Computed values

hexagonal Ta4GaGeC2 (P-6m2, hexagonal) was studied in r2SCAN, where its Fermi-level density of states g(EF) in the presence of SOC equals 0.34 per eV per atom. Hf2Fe3Ge (P63/mmc) was studied in r2SCAN, where its Fermi-level density of states g(EF) in the presence of SOC equals 0.37 per eV per atom. Sr2LaAu2 (P4/mbm) was studied in r2SCAN, where its Fermi-level density of states g(EF) in the presence of SOC equals 0.85 per eV per atom. Within r2SCAN, orthorhombic TaVRh (Amm2, orthorhombic) is found to have a Fermi-level density of states g(EF) in the presence of SOC of 0.95 per eV per atom and a binding energy per atom relative to free atoms (SOC included) of 6.18 eV per atom. tetragonal Cr2CoIr (P4/mmm, tetragonal) was studied in r2SCAN, where its Fermi-level density of states g(EF) in the presence of SOC equals 0.98 per eV per atom and its binding energy per atom relative to free atoms (SOC included) equals 4.52 eV per atom. Within r2SCAN, cubic Hf4Rh7Ge6 (Im-3m, cubic) is found to have a Fermi-level density of states g(EF) in the presence of SOC of 0.29 per eV per atom. Within r2SCAN, Ti3NbSn2 (Cmmm) is found to have a Fermi-level density of states g(EF) in the presence of SOC of 0.60 per eV per atom. orthorhombic HfWMn (Imma, orthorhombic) was studied in r2SCAN, where its Fermi-level density of states g(EF) in the presence of SOC equals 0.49 per eV per atom and its binding energy per atom relative to free atoms (SOC included) equals 5.73 eV per atom. monoclinic Rh3IrGe4 (Pm, monoclinic) was studied in r2SCAN, where its Fermi-level density of states g(EF) in the presence of SOC equals 0.47 per eV per atom. hexagonal HfIrGe (P-62m, hexagonal) was studied in r2SCAN, where its Fermi-level density of states g(EF) in the presence of SOC equals 0.14 per eV per atom. Within r2SCAN, hexagonal IrZnIn2 (P63/mmc, hexagonal) is found to have a Fermi-level density of states g(EF) in the presence of SOC of 0.22 per eV per atom. hexagonal YPtGe (P-6m2, hexagonal) was studied in r2SCAN, where its Fermi-level density of states g(EF) in the presence of SOC equals 0.48 per eV per atom. Within r2SCAN, orthorhombic Hf5Ti5Ge6 (Amm2, orthorhombic) is found to have a Fermi-level density of states g(EF) in the presence of SOC of 0.47 per eV per atom. Within r2SCAN, hexagonal Y3Mg2Au3 (P63/mcm, hexagonal) is found to have a Fermi-level density of states g(EF) in the presence of SOC of 0.61 per eV per atom. orthorhombic Y3Ir2Al9 (Immm, orthorhombic) was studied in r2SCAN, where its Fermi-level density of states g(EF) in the presence of SOC equals 0.24 per eV per atom and its binding energy per atom relative to free atoms (SOC included) equals 4.81 eV per atom. Within r2SCAN, tetragonal PdAu5Sn8 (I-4, tetragonal) is found to have a Fermi-level density of states g(EF) in the presence of SOC of 0.38 per eV per atom. monoclinic GaNb2Te4 (C2/m, monoclinic) was studied in r²SCAN+rVV10, where its Fermi-level density of states g(EF) in the presence of SOC equals 0.37 per eV per atom. Within r2SCAN, monoclinic Sc2WMn3 (C2/m, monoclinic) is found to have a Fermi-level density of states g(EF) in the presence of SOC of 0.89 per eV per atom and a binding energy per atom relative to free atoms (SOC included) of 4.21 eV per atom. Sc4Bi2SbTe (P2/m) was studied in r²SCAN+rVV10, where its Fermi-level density of states g(EF) in the presence of SOC equals 0.33 per eV per atom. cubic La2AuGe (Fm-3m, cubic) was studied in r2SCAN, where its Fermi-level density of states g(EF) in the presence of SOC equals 0.63 per eV per atom. hexagonal NbPtCu (P-6m2, hexagonal) was studied in r2SCAN, where its Fermi-level density of states g(EF) in the presence of SOC equals 0.64 per eV per atom and its binding energy per atom relative to free atoms (SOC included) equals 5.56 eV per atom. orthorhombic HfNb5Mo6 (Immm, orthorhombic) was studied in r2SCAN, where its Fermi-level density of states g(EF) in the presence of SOC equals 0.71 per eV per atom. cubic Y12Fe6Sn (Im-3, cubic) was studied in r2SCAN, where its Fermi-level density of states g(EF) in the presence of SOC equals 0.89 per eV per atom. Within r2SCAN, orthorhombic Ni3VTe2S2 (Cmm2, orthorhombic) is found to have a Fermi-level density of states g(EF) in the presence of SOC of 0.68 per eV per atom.